[r²SCAN] Rb2MgHf2O6 in R-3: cohesive energy with spin-orbit coupling = 5.95 eV/atom